Simulation summary

| compound | symmetry | functional | result |
|---|---|---|---|
| Ag$_{4}$NaF$_{5}$ | I4/m, #87 | r2SCAN meta-GGA | EFG V$_{zz}$ (Na) 0.71 ×10²¹ V/m²; EFG asymmetry (Na) 0.00; abs(C$_{Q}$) for Na 1.78 MHz; highest nuclear quadrupole resonance frequency of sodium 0.888 MHz; EFG V$_{zz}$ (Ag) -5.50 ×10²¹ V/m²; EFG asymmetry (Ag) 0.39 |
| GaCuLa$_{2}$Se$_{5}$ | Cmc2$_{1}$, #36 | r2SCAN+rVV10 | EFG V$_{zz}$ (Cu) 6.70 ×10²¹ V/m²; EFG asymmetry (Cu) 0.12; abs(C$_{Q}$) for Cu 35.6 MHz; highest nuclear quadrupole resonance frequency of copper 17.9 MHz; EFG V$_{zz}$ (Ga) -2.64 ×10²¹ V/m²; EFG asymmetry (Ga) 0.93 |
| Gd3Ag3Ge2Si | P-62m | r2SCAN meta-GGA | EFG V$_{zz}$ (Ge) -8.22 ×10²¹ V/m²; EFG asymmetry (Ge) 0.02; abs(C$_{Q}$) for Ge 39.0 MHz; highest nuclear quadrupole resonance frequency of germanium 6.50 MHz; EFG V$_{zz}$ (Si) 1.96 ×10²¹ V/m²; EFG asymmetry (Si) 0.05 |
| IrSrAs | P2$_{1}$3, #198 | r2SCAN meta-GGA | EFG V$_{zz}$ (Sr) -0.26 ×10²¹ V/m²; EFG asymmetry (Sr) 0.00; abs(C$_{Q}$) for Sr 1.88 MHz; highest nuclear quadrupole resonance frequency of strontium 0.314 MHz; EFG V$_{zz}$ (As) 6.77 ×10²¹ V/m²; EFG asymmetry (As) 0.00 |
| PdSrP | P6$_{3}$/mmc, #194 | r2SCAN meta-GGA | EFG V$_{zz}$ (Sr) -3.11 ×10²¹ V/m²; EFG asymmetry (Sr) 0.00; abs(C$_{Q}$) for Sr 22.9 MHz; highest nuclear quadrupole resonance frequency of strontium 3.82 MHz; EFG V$_{zz}$ (P) -4.84 ×10²¹ V/m²; EFG asymmetry (P) 0.00 |
| SnZnNi | P4/nmm, #129 | r2SCAN meta-GGA | EFG V$_{zz}$ (Ni) 0.62 ×10²¹ V/m²; EFG asymmetry (Ni) 0.02; abs(C$_{Q}$) for Ni 2.44 MHz; highest nuclear quadrupole resonance frequency of nickel 1.22 MHz; EFG V$_{zz}$ (Zn) -1.32 ×10²¹ V/m²; EFG asymmetry (Zn) 0.02 |
| AgTi2Te4 | P-1 | r2SCAN+rVV10 | EFG V$_{zz}$ (Ag) -1.92 ×10²¹ V/m²; EFG asymmetry (Ag) 0.11; EFG V$_{zz}$ (Ti) 2.75 ×10²¹ V/m²; EFG asymmetry (Ti) 0.43; abs(C$_{Q}$) for Ti 16.4 MHz; highest nuclear quadrupole resonance frequency of titanium 3.45 MHz |
| HgRbCsBr$_{4}$ | P2$_{1}$/m, #11 | r2SCAN+rVV10 | EFG V$_{zz}$ (Cs) -2.88 ×10²¹ V/m²; EFG asymmetry (Cs) 0.93; abs(C$_{Q}$) for Cs 0.238 MHz; highest nuclear quadrupole resonance frequency of cesium 0.046 MHz; EFG V$_{zz}$ (Rb) -2.97 ×10²¹ V/m²; EFG asymmetry (Rb) 0.42 |